Computed values

Calculations on orthorhombic Pd10YSr (space group Pmmm) with r2SCAN yield a d_NN(Pd–Pd) of 2.63 angstrom, an Y–Pd nearest-neighbor distance of 2.96 angstrom and a Sr–Pd nearest-neighbor distance of 3.13 angstrom.
Calculations on trigonal PdFeSbO6 (space group P-31c) with r2SCAN+U (remark: without LO-TO splitting) yield a maximum zone-center phonon frequency (no LO-TO splitting) of 693 cm-1.
Calculations on orthorhombic Bi24Sb2O41 (space group P222) with r2SCAN yield a volumetric mass density of 8.87 g cm⁻³, an energy above the convex hull of competing phases of 35 meV/atom and an atomisation energy per atom of 3.93 eV atom⁻¹.
With r2SCAN+rVV10, we obtain for the (013) facet of orthorhombic Pt2Rh (space group Immm) a vacuum work function of 5.49 eV.
With r2SCAN, we obtain for tetragonal GaPt5Mn (space group P4/mmm) (remark: metallic, and in good metals electrons carry most of the heat) a ratio of bulk modulus to shear modulus of 2.60, a compressional wave velocity of 4.23 km s⁻¹, a S-wave velocity V_S of 2.13 km s⁻¹, an average acoustic velocity of 2.39 km s⁻¹, a Debye characteristic temperature of 284 K and a minimum lattice thermal conductivity of 0.75 W/m-K.
Calculations on TiNbAlN (space group P-6m2) with r2SCAN yield a N(E) within ~0.2 eV of E_F of 0.422 states/eV per atom.
With r2SCAN, we obtain for the (102) facet of tetragonal CuSrSF (space group P4/nmm) (outermost layer CuF, subsurface SrS, from the bulk band edges) a surface EA of 1.58 eV.
Calculations on tetragonal Ga2Ir4SrGe4 (space group I-42m) with r2SCAN yield a density of states at the Fermi energy including spin-orbit interaction of 0.016 per eV per atom.
With r2SCAN, we obtain for orthorhombic AgNi2Ba2 (space group Immm) a mean net atomic charge of Ba from Bader analysis of 1.06 e, a mean net atomic charge of Ni from Bader analysis of -0.71 e and a mean net atomic charge of Ag from Bader analysis of -0.70 e.
Calculations on conduction electrons in orthorhombic zirconyl fluoride (ZrOF2) (space group Pca21) with r2SCAN with spin–orbit coupling yield a Seebeck coefficient at 600 K and a carrier concentration of 1e+18 cm⁻³ of -828 uV/K, a Seebeck coefficient at 600 K and a carrier concentration of 1e+19 cm⁻³ of -629 uV/K, a Seebeck coefficient at 600 K and a carrier concentration of 1e+20 cm⁻³ of -431 uV/K and a Seebeck coefficient at 600 K and a carrier concentration of 1e+21 cm⁻³ of -233 uV/K.
With r2SCAN+rVV10, we obtain for monoclinic TcHgO4F (space group C2/m) a conduction-band effective mass of 1.70 m0.
With r2SCAN, we obtain for hexagonal NiTiGe (space group P63mc) a G of 91 GPa and a Young's modulus (Y) of 229 GPa.